Simulation summary

| Crystal | Symmetry | Theory | Calculated E_g (with SOC) [eV] |
|---|---|---|---|
| LaIr2GeAs | P4/nmm, No. 129 | DFT-HSE06 | 0.00 |
| intermetallic Hf5Ru4Ag | P4/mmm, No. 123 | DFT-r2SCAN | 0.00 |
| In5Te3 | Cmcm | DFT-HSE06 | 0.00 |
| La2SbS5 | Pbam, No. 55 | DFT-HSE06 | 0.00 |